{"compound": "TaSn₃S₈ (tantalum tin sulfide)", "space_group": "C2/m", "system": "2D sheet, 2 ML", "method": "r²SCAN", "work function [eV]": 5.57}
{"compound": "BaCdGe (barium cadmium germanide)", "space_group": "P6₃/mmc", "method": "r²SCAN + SOC", "remark": "The undoped crystal's own electrons and holes change the coefficient by 10 μV/K or more up to 10²⁰ per cm³ at 300 K, up to 10²⁰ at 600 K and up to 10²⁰ at 900 K, and the second set's often at heavier doping and lower temperature too. Those values, of which some even have their sign reversed, hang on the overlap, and on giving electrons and holes the same relaxation time. r2SCAN can close a real gap. HSE06 gives these bands no gap", "undoped Seebeck coefficient (300 K) [μV/K]": -8, "undoped Seebeck coefficient (600 K) [μV/K]": -4}
{"compound": "TiZn15", "space_group": "P-6m2", "method": "r²SCAN", "colour CIELAB (L*)": 88, "colour CIELAB (a*)": -1, "colour CIELAB (b*)": 0.00, "colour CIELAB (C*)": 1}
{"compound": "MgZnTe₂ (magnesium zinc telluride)", "space_group": "Pmn2₁", "system": "negative charge carriers (e⁻)", "method": "HSE06 + SOC", "Seebeck coefficient at 900 K (doping 1e+18 per cm³) [μV/K]": -422, "Seebeck coefficient at 900 K (doping 1e+19 per cm³) [μV/K]": -237, "Seebeck coefficient at 900 K (doping 1e+20 per cm³) [μV/K]": -141}
{"compound": "Cl", "space_group": "C2/m", "method": "AFQMC", "cohesive energy [eV/atom]": 1.474, "lab value": "Cl (solid, Cmce): cohesive energy 1.4 eV per atom (at melting point)"}
{"compound": "La₂SnS₅ (lanthanum tin sulfide)", "space_group": "Pbam", "system": "Sn-on-S antisite defect, 4g (0.19, 0.07, 0), in the defect's most favourable growth limit", "method": "r²SCAN with HSE06 band edges", "remark": "further charges may be stable", "formation energy with Fermi level at valence band top (charge +4) [eV]": 0.34, "formation energy with Fermi level at valence band top (charge +3) [eV]": 0.49, "formation energy with Fermi level at valence band top (charge +2) [eV]": 0.83, "formation energy with Fermi level at valence band top (charge +1) [eV]": 1.40, "formation energy with Fermi level at valence band top (charge 0) [eV]": 1.96, "formation energy with Fermi level at valence band top (charge -1) [eV]": 3.18}
{"compound": "ZrAs₂O₇", "space_group": "C2/c", "system": "300 K", "method": "r²SCAN", "frequency below which heat is carried in 100 nm grains (50%) [cm-1]": 73, "frequency below which heat is carried in 100 nm grains (90%) [cm-1]": 277}
{"compound": "MAB phase Mn₂AlB₂", "method": "r²SCAN", "density [g/cm³]": 5.49, "energy above competing phases [meV/atom]": -12, "cohesive energy [eV/atom]": 4.88, "states at Fermi level [per eV per atom]": 0.36}
{"compound": "interface between Cu (001) and β-silicon nitride-type Si₃N₄ (101̄0)", "method": "r²SCAN+rVV10", "remark": "this method failed its lab check", "work of separation [J/m²]": 1.95, "work of adhesion (at most twice the metal's surface energy) [J/m²]": 1.95, "contact angle [degrees]": 92}
{"compound": "CuMgIn₂Te₄ (copper magnesium indium telluride)", "space_group": "I4̄2m", "method": "r²SCAN+rVV10", "states at Fermi level with spin-orbit coupling [per eV per atom]": 0.37}
{"compound": "olivine-type Mg₂SiS₄", "system": "substitutional Sm on the Mg site, 4c site (0.23, 0.25, 0.49), most favorable growth conditions for this defect", "method": "r²SCAN with HSE06 band edges", "formation energy with Fermi level at valence band top (charge +1) [eV]": -1.39, "formation energy with Fermi level at valence band top (charge 0) [eV]": 1.71, "formation energy with Fermi level at valence band top (charge -1) [eV]": 5.28, "formation energy with Fermi level at valence band top (charge -2) [eV]": 9.76, "formation energy with Fermi level at valence band top (charge -3) [eV]": 13.71}
{"compound": "Co(VO)₂(PO₄)₂·4H₂O", "space_group": "P1̄", "system": "300 K", "method": "r²SCAN+U", "lattice thermal conductivity in 100 nm grains [W/(m K)]": 2.9, "isochoric heat capacity [MJ/(m³ K)]": 2.41}
{"compound": "SrGa2Si2O8", "space_group": "C2/c", "system": "F on O's site, site 8f at 0.14 0.46 0.39, in the growth that favours it most", "method": "r²SCAN with HSE06 band edges", "formation energy with Fermi level at valence band top (charge +1) [eV]": -2.22, "formation energy with Fermi level at valence band top (charge 0) [eV]": 2.52, "formation energy with Fermi level at valence band top (charge -1) [eV]": 6.71}
{"compound": "TiO2", "space_group": "Pnma", "method": "r²SCAN", "shear modulus [GPa]": 23, "Young's modulus [GPa]": 53, "lab value": "TiO2 (phase not stated): Young's modulus 283 GPa (298 K, isotropic average from single-crystal elastic constants); TiO2 (rutile, P42/mnm): shear modulus 112.4 GPa (298 K, isotropic average)"}
{"compound": "AgPI₃", "space_group": "P1̄", "method": "r²SCAN+rVV10", "field gradient Vzz (Ag) [×10²¹ V/m²]": 5.73, "field gradient's asymmetry (Ag)": 0.42, "field gradient Vzz (P) [×10²¹ V/m²]": -9.93, "field gradient's asymmetry (P)": 0.40}
{"compound": "Ni₂VO₃(PO₄)", "space_group": "Cm", "method": "r²SCAN+U", "net moment [μB per atom]": 0.00}